DFT results

- Ba6SbSe4 (Cmcm, orthorhombic): r2SCAN+rVV10 antimony electric field gradient (Vzz) -12.6 ×10²¹ V/m², EFG asymmetry parameter η at the Sb site 0.65, modulus of the antimony nuclear quadrupole coupling e²Qq/h 165 MHz, highest zero-field quadrupole resonance frequency of the Sb nuclei 46.3 MHz
- BaBiO2F (P21/m, monoclinic): r2SCAN barium electric field gradient (Vzz) 11.5 ×10²¹ V/m², EFG asymmetry parameter η at the Ba site 0.38, modulus of the barium nuclear quadrupole coupling e²Qq/h 65.6 MHz, highest zero-field quadrupole resonance frequency of the Ba nuclei 33.6 MHz, bismuth electric field gradient (Vzz) -60.3 ×10²¹ V/m², EFG asymmetry parameter η at the Bi site 0.74
- Cs3VO4 (Pnma): r2SCAN vanadium electric field gradient (Vzz) -1.13 ×10²¹ V/m², EFG asymmetry parameter η at the V site 0.79, modulus of the vanadium nuclear quadrupole coupling e²Qq/h 1.42 MHz, highest zero-field quadrupole resonance frequency of the V nuclei 0.285 MHz
- Cs3SnCl6 (P21/c, monoclinic): r2SCAN+rVV10 tin electric field gradient (Vzz) 1.20 ×10²¹ V/m², EFG asymmetry parameter η at the Sn site 0.15